[r2SCAN+rVV10] BrGdH2 (R-3m, No. 166): enthalpy of formation = -1.24 eV/atom